Computed values

1. melilite-type Ca2ZnSi2O7: DFT (r2SCAN) NN Si–O separation 1.60 Å, NN Zn–O separation 1.93 Å, NN Ca–O separation 2.39 Å